Simulation summary

Task: estimate the r2SCAN+rVV10 result for C5H12ClN3O2 [P2_1, no. 4].
Answer: electron effective mass 7.50 m_e

Task: estimate the HSE06 + spin-orbit coupling result for mobile electrons in TiTa(PO4)3 [R3c, no. 161] (remark: The electrons are so heavy that they may hop rather than move in bands, which the calculation assumes).
Answer: maximum S²σ/τ at 300 K 7.8 ×10¹⁰ W/(m K² s), maximum S²σ/τ at 600 K 7.0 ×10¹⁰ W/(m K² s) and maximum S²σ/τ at 900 K 6.1 ×10¹⁰ W/(m K² s)